Simulation summary

With r2SCAN, we obtain for CaRuO2Se (space group P4/mmm) (remark: doubtful; another spin order may be lower) a total spin moment of 0.9 μB/formula unit. Calculations on LaRe4Ge2 (space group No. 58) with PBEsol yield a total magnetic moment per formula unit of 0.00 μB.